Simulation summary

With N12, we obtain for La<sub>8</sub>Sb<sub>2</sub>SeS<sub>5</sub> (Fmmm, #69) (remark: doubtful: it includes the strain energy of another functional's geometry) an energy of mixing from La4SbSe3 and La4SbS3 in the Pmmm structure of 9.891 meV/atom. With r2SCAN meta-GGA, we obtain for amorphous Si74Mg17B9 oxynitride with 53% N (remark: a learned potential made the glass) a static dielectric constant of 7.398. With r2SCAN meta-GGA, we obtain for ZrCoSi (Pnma, #62) a quadrupole coupling size (Co) of 38.1 MHz, a highest NQR line (Co) of 7.56 MHz, a field gradient Vzz (Si) of 1.57 ×10²¹ V/m² and a field gradient's asymmetry (Si) of 0.97. With HSE06 hybrid DFT, we obtain for Y<sub>2</sub>Ga<sub>4</sub>ScAlN<sub>8</sub> (Amm2, #38) a calculated band gap of 2.73 eV. With r2SCAN meta-GGA, we obtain for Fe2Ni9Sn (P4/mmm) (remark: metallic, and in good metals electrons carry most of the heat) a bulk over shear modulus of 2.08, a longitudinal sound speed of 5.98 km/s, a transverse sound speed of 3.24 km/s, a mean sound speed of 3.61 km/s, a Debye temperature of 477 K and a minimum lattice thermal conductivity of 1.4 W/(m K). With r2SCAN+rVV10, we obtain for RbTlCaBr<sub>6</sub> (P-31c, #163) a band centre from the valence band top (filled shells, Br 4p) of -0.86 eV. With r2SCAN+rVV10, we obtain for NbB (010) (Cmcm) deposited on Ir (111) (Fm-3m) a work of separation of 5.77 J/m², a shortest distance across of 2.58 Å and a contact potential of -1.62 eV. Calculations on Ni<sub>2</sub>CuZn (P4/mmm, #123) with r2SCAN meta-GGA yield a states at the Fermi level per eV per atom of its element (Ni 3d) of 0.85, a states at the Fermi level per eV per atom of its element (Cu 3d) of 0.15 and a states at the Fermi level per eV per atom of its element (Zn 3d) of 0.019.